With DFT (PBEsol), we obtain for Zr2Al3 in No. 43 a density of electronic states g(E) within roughly 0.2 eV on either side of the Fermi level of 0.576 states/eV per atom.

With r2SCAN+rVV10, we obtain for Sn2TaSe4Te2 in No. 156 a density of electronic states g(E) within roughly 0.2 eV on either side of the Fermi level of 0.451 states/eV per atom.